Simulation summary

| formula | space group | case | functional | remark | result |
|---|---|---|---|---|---|
| Ge1 Ni1 Pd1 | #129 | substitutional molybdenum on the palladium site, 12.5% Mo substitution | r²SCAN+rVV10 | - | near-Fermi-level density of states (DOS, window half-width ≈ 0.4 eV) 0.373 states/eV per atom |
| Ag5 Al4 Cu1 | #6 | - | DFT-HSE06 | - | near-Fermi-level density of states (DOS, window half-width ≈ 0.4 eV) 0.208 states/eV per atom |
| Ba2Pd6SiP | R-3m | neutral Pd vacancy, 30-atom cell | DFT-r2SCAN | - | near-Fermi-level density of states (DOS, window half-width ≈ 0.4 eV) 0.350 states/eV per atom |
| Mo4Ru6CoNi | Cm | +1.5% uniaxial strain along [001], other dimensions held | HISS | - | near-Fermi-level density of states (DOS, window half-width ≈ 0.4 eV) 0.696 states/eV per atom |
| Ga4 Pd3 Pt1 Sr2 | #115 | substitutional lead on the gallium site (site 1 of 3), substituted fraction x = 1/16 | v2-sregTM | - | near-Fermi-level density of states (DOS, window half-width ≈ 0.4 eV) 0.507 states/eV per atom |
| Ni6 Pd1 Pt1 | #8 | - | DFT-r2SCAN | - | near-Fermi-level density of states (DOS, window half-width ≈ 0.4 eV) 1.117 states/eV per atom; spin polarization P close to the Fermi level -71.62 %; maximum local spin moment 0.893 μB |
| C49 TiSi2 | - | substitutional molybdenum on the titanium site, 10% Mo substitution | DFT-PBEsol | - | near-Fermi-level density of states (DOS, window half-width ≈ 0.4 eV) 0.350 states/eV per atom |
| Al8 Fe5 | #217 | substitutional cobalt on the iron site (12-fold site), substituted fraction x = 1/10 | HSE12s | - | near-Fermi-level density of states (DOS, window half-width ≈ 0.4 eV) 0.271 states/eV per atom; spin polarization P close to the Fermi level -9.61 %; net spin magnetic moment per cell 23.47 μB; maximum local spin moment 3.025 μB |
| ordered Nb0.5Ta1.5C | #12 | biaxially strained by +3% in the (001) plane | DFT-PBEsol | - | near-Fermi-level density of states (DOS, window half-width ≈ 0.4 eV) 0.321 states/eV per atom; E_strain 36.12 meV per atom; avg. in-plane stress (+ = tension) 13.66 GPa |
| TiSnS2Se2 | Cm | neutral S-on-Ti antisite, 36-atom cell | HISS | - | near-Fermi-level density of states (DOS, window half-width ≈ 0.4 eV) 0.023 states/eV per atom |
| Co1 Ir1 Ti8 | #11 | - | DFT-HSE06 | - | near-Fermi-level density of states (DOS, window half-width ≈ 0.4 eV) 0.784 states/eV per atom |
| C6 Cr2 Hf1 Ta2 Zr1 | #31 | superlattice with 2/2 periodicity | DFT-PBEsol | not the ground state | near-Fermi-level density of states (DOS, window half-width ≈ 0.4 eV) 0.457 states/eV per atom; spin polarization P close to the Fermi level 37.02 %; maximum local spin moment 1.950 μB |
| RuSn2 | I4/mcm | Bi substituting for Ru, 12.5% Bi | DFT-PBEsol | - | near-Fermi-level density of states (DOS, window half-width ≈ 0.4 eV) 0.526 states/eV per atom |
| Co2Si | Fm-3m | - | DFT-r2SCAN | - | near-Fermi-level density of states (DOS, window half-width ≈ 0.4 eV) 1.238 states/eV per atom |
| C1 Ga2 Rh2 Y1 | #69 | - | WC | - | near-Fermi-level density of states (DOS, window half-width ≈ 0.4 eV) 0.606 states/eV per atom |
| TiNbRu2 | P4/mmm | Ta substituting for Nb, 1 in 8 | HISS | doubtful: the cells may differ in a second way, such as a distortion that only some of them made, so their differences needn't come from the stated change | near-Fermi-level density of states (DOS, window half-width ≈ 0.4 eV) 0.484 states/eV per atom |
| Ba3 O9 Sc2 Zr1 | #164 | neutral oxygen vacancy defect (next to 2 Sc), supercell size: 30 atoms | DFT-HSE06 | - | near-Fermi-level density of states (DOS, window half-width ≈ 0.4 eV) 0.413 states/eV per atom |
| NbCo2Al3 | P4/mmm | neutral Nb-on-Al antisite (8-fold site), 24-atom cell | DFT-PBEsol | - | near-Fermi-level density of states (DOS, window half-width ≈ 0.4 eV) 0.559 states/eV per atom |
| Fe5 Mn1 Pd2 Ti8 | #139 | - | DFT-r2SCAN | doubtful | near-Fermi-level density of states (DOS, window half-width ≈ 0.4 eV) 0.646 states/eV per atom; spin polarization P close to the Fermi level 11.88 %; maximum local spin moment 1.466 μB |
| Mn3 Pt7 | #12 | NM calculation | DFT-PBEsol | - | near-Fermi-level density of states (DOS, window half-width ≈ 0.4 eV) 1.613 states/eV per atom; energy difference ΔE with respect to the ferromagnetically initialised state 813.7 meV per Mn atom |
| ZrWN2 | P-6m2 | - | DFT-PBEsol | - | near-Fermi-level density of states (DOS, window half-width ≈ 0.4 eV) 0.377 states/eV per atom |
| Hf5 N7 Zr2 | #139 | substitutional carbon on the nitrogen site (site 2 of 4), 2.86% C substitution | DFT-r2SCAN | - | near-Fermi-level density of states (DOS, window half-width ≈ 0.4 eV) 0.291 states/eV per atom |
| Ta2Ni4AlGe5 | I4/mmm | - | BEEF-vdW | - | near-Fermi-level density of states (DOS, window half-width ≈ 0.4 eV) 0.486 states/eV per atom |
| Bi1 Hf1 Ti1 | #62 | neutral bismuth vacancy defect, supercell size: 24 atoms | AM05 | - | near-Fermi-level density of states (DOS, window half-width ≈ 0.4 eV) 0.942 states/eV per atom |